Simulation summary

cubic BiLiCs<sub>2</sub>Br<sub>6</sub> (Fm-3m, No. 225) was studied in r2SCAN+rVV10, where its magnetic moment equals 0.00 μB/atom.
A neutral Li vacancy (4-fold site) in α-LiH2N (I-4) (32-atom cell) was studied in DFT-r2SCAN, where its net spin moment of the cell equals 1 μB and its largest spin moment on one atom equals 0.158 μB.
Within PET-OMAD-S (machine-learned potential), tetragonal Al<sub>2</sub>CuRu (P4/mmm, No. 123) is found to have a formation energy of -0.53 eV/atom.
Within r2SCAN linear response, tetragonal CoCrO<sub>4</sub> (cobalt chromate) (I-4, No. 82) (transition: Néel) is found to have a Curie-Weiss temperature by linear response of -29 K and a magnon speed by linear response of 4.2 km/s.